First-principles data

r²SCAN+rVV10 shifted to the HSE06 gap gives KBaHgAs in F$\bar{4}$3m, no. 216 a direct contribution to the absorption coefficient at 589 nm of 45 per μm and an ideal solar cell efficiency for a 0.5 μm thick absorber with direct absorption only of 20.2 %. r²SCAN+rVV10 shifted to the HSE06 gap gives vacancy-ordered double perovskite Cs$_{2}$RuBr$_{6}$ a direct contribution to the absorption coefficient at 589 nm of 0.00 per μm and an ideal solar cell efficiency for a 0.5 μm thick absorber with direct absorption only of 16.3 %. r²SCAN shifted to the HSE06 gap gives K$_{3}$In$_{3}$OsO$_{8}$ in R$\bar{3}$m, no. 166 a direct contribution to the absorption coefficient at 589 nm of 0.11 per μm and an ideal solar cell efficiency for a 0.5 μm thick absorber with direct absorption only of 16.1 %. r²SCAN shifted to the HSE06 gap gives LiMgPdSn-type TiFeCoAl a direct contribution to the absorption coefficient at 589 nm of 42 per μm and an ideal solar cell efficiency for a 0.5 μm thick absorber with direct absorption only of 32.8 %. r²SCAN shifted to the HSE06 gap predicts that Yb2ScNbO6 in Fm-3m has a direct contribution to the absorption coefficient at 589 nm of 19 per μm and an ideal solar cell efficiency for a 0.5 μm thick absorber with direct absorption only of 24.4 %. r²SCAN+rVV10 shifted to the HSE06 gap predicts that BaSrAuAs in F$\bar{4}$3m, no. 216 has a direct contribution to the absorption coefficient at 589 nm of 46 per μm and an ideal solar cell efficiency for a 0.5 μm thick absorber with direct absorption only of 19.1 %. r²SCAN shifted to the HSE06 gap gives VIrSn in F$\bar{4}$3m, no. 216 a direct contribution to the absorption coefficient at 589 nm of 87 per μm and an ideal solar cell efficiency for a 0.5 μm thick absorber with direct absorption only of 20.0 %. r²SCAN shifted to the HSE06 gap gives NiSeS in P2$_{1}$3, no. 198 a direct contribution to the absorption coefficient at 589 nm of 10 per μm and an ideal solar cell efficiency for a 0.5 μm thick absorber with direct absorption only of 20.6 %. r²SCAN shifted to the HSE06 gap gives ScTa$_{6}$Cl$_{18}$ in R$\bar{3}$, no. 148 a direct contribution to the absorption coefficient at 589 nm of 1.7 per μm. r²SCAN shifted to the HSE06 gap predicts that pyrochlore In$_{2}$Ru$_{2}$O$_{7}$ has a direct contribution to the absorption coefficient at 589 nm of 9.6 per μm and an ideal solar cell efficiency for a 0.5 μm thick absorber with direct absorption only of 19.4 %. r²SCAN+rVV10 shifted to the HSE06 gap predicts that CuSc$_{5}$Te$_{8}$ in F$\bar{4}$3m, no. 216 has a direct contribution to the absorption coefficient at 589 nm of 2.4 per μm and an ideal solar cell efficiency for a 0.5 μm thick absorber with direct absorption only of 20.6 %. r²SCAN+rVV10 shifted to the HSE06 gap gives FeZr$_{6}$Cl$_{15}$ in Im$\bar{3}$m, no. 229 a direct contribution to the absorption coefficient at 589 nm of 6.3 per μm and an ideal solar cell efficiency for a 0.5 μm thick absorber with direct absorption only of 3.8 %. r²SCAN+rVV10 shifted to the HSE06 gap gives BaSr3Te4 in Pm-3m a direct contribution to the absorption coefficient at 589 nm of 0.00 per μm and an ideal solar cell efficiency for a 0.5 μm thick absorber with direct absorption only of 7.3 %. r²SCAN+rVV10 shifted to the HSE06 gap predicts that KSrHgSb in F-43m has a direct contribution to the absorption coefficient at 589 nm of 69 per μm and an ideal solar cell efficiency for a 0.5 μm thick absorber with direct absorption only of 30.9 %.